DFT results

ZrNi15Sb4 (space group P4/mmm)
functional: r²SCAN
energy above hull (E_hull): 49 meV atom⁻¹
cohesive energy per atom: 4.44 eV/atom
total DOS at the Fermi energy: 0.76 per eV per atom
γ_band: 36.0 mJ/(mol K²)
crystal density: 9.59 g/cm³
formation energy with SOC: -0.151 eV/atom